Within r²SCAN+rVV10, Na4Cr3UO14 (space group P-1) is found to have a K0 of 29 GPa. HfO2 with a SrV metal gate was studied in r²SCAN with HSE06 band edges (remark: a learned potential made the glass; doubtful), where its Schottky barrier to the valence band equals 4.56 eV. Au2NbSe (space group R-3m) was studied in DFT-HSE06, where its lowest zone-centre optic mode frequency (negative when imaginary) equals -40.23 cm-1. Within r²SCAN+SOC, hole transport in LiHoGe (space group P-62m) (remark: The undoped crystal's own electrons and holes change the coefficient by 10 μV/K or more up to 10²⁰ per cm³ at 300 K, up to 10²⁰ at 600 K and up to 10²¹ at 900 K, and the second set's often at heavier doping and lower temperature too. Those values, of which some even have their sign reversed, hang on the overlap, and on giving electrons and holes the same relaxation time. r2SCAN can close a real gap. In the DFT code and without spin-orbit coupling, HSE06 gives these bands no gap) is found to have a maximum PF/τ at 300 K of 8.7 ×10¹⁰ W/(m K² s), a maximum PF/τ at 600 K of 17 ×10¹⁰ W/(m K² s) and a maximum PF/τ at 900 K of 31 ×10¹⁰ W/(m K² s). Ta2Ni3Si Laves phase was studied in DFT-r2SCAN, where its site-averaged Ta spin moment (incl. induced contributions) equals 0.65 Bohr magnetons and its site-averaged Ni spin moment (incl. induced contributions) equals 0.52 Bohr magnetons. Y5AgS8 (space group I-4) was studied in DFT-r2SCAN, where its formation energy relative to the convex hull equals 49 meV per atom, its cohesive energy of the solid equals 5.48 eV atom⁻¹ and its D_calc equals 4.61 g/cm^3. Si7Ge5 (space group Cm) was studied in r²SCAN+rVV10, where its electronic DOS in a window of about ±0.4 eV centered on the Fermi energy equals 0.310 states/eV per atom. Within r²SCAN+rVV10, C14H14FeO7 (space group P2_1) is found to have a mh* along b of 33 m_0. Within DFT-r2SCAN, CoRuAs4 (space group P2/m) is found to have a Pugh ratio (K/G) of 1.35, a longitudinal acoustic velocity of 6.13 km/s, a transverse wave speed cT of 3.75 km/s, an average acoustic velocity of 4.14 km/s, a Debye temperature of 488 K and a lower limit of lattice thermal conductivity of 1.2 W m⁻¹ K⁻¹. RaTe2 (space group C2/c) was studied in r²SCAN+rVV10, where its effective mass of holes in the a direction equals 0.65 m_0, its mh* along b equals 1.8 m_0 and its hole effective mass mh* normal to the (001) plane equals 8.2 m_0. Within DFT-r2SCAN, Se (selenium) (space group C2/m) is found to have a r2SCAN gap without SOC of 0.56 eV. Experiment gives Se (hexagonal, P3121) a band gap of 1.74 eV (300 K). La4ZnAl3 (space group R-3m) was studied in DFT-r2SCAN, where its ratio of absorption cross-section to particle volume for a small sphere suspended in water at wavelengths of 400 to 700 nm equals 14 μm²/μm³ and its ratio of absorption cross-section to particle volume for a small sphere suspended in water at wavelengths of 700 to 1350 nm equals 3.5 μm²/μm³. the Ni2Si–Si(111) interface, with Mg segregation was studied in DFT-r2SCAN, where its interfacial energy γ equals 0.53 J m⁻². Within r²SCAN+U, CuV2O5 (space group P-1) is found to have a maximum local magnetic moment of 0.71 Bohr magnetons, a μ_0M_s of 0.13 T and an energetic preference for ferromagnetism over the lowest-lying alternative ordering of 2 meV per magnetic atom. Within rVV10, MoBr4 (molybdenum tetrabromide) (space group C2/m) (uniaxial strain ε = -0.8% along [001]) is found to have a volume of 27.5 Å3/atom. Within DFT-PBEsol, Sn3PO4F3 (space group P1) (on the lattice of Ge3PO4F3) is found to have a lowest zone-centre optic mode frequency (negative when imaginary) of 63.83 cm-1, an average high-frequency dielectric constant of 3.792 and a static refractive index n(0) averaged over directions of 1.947.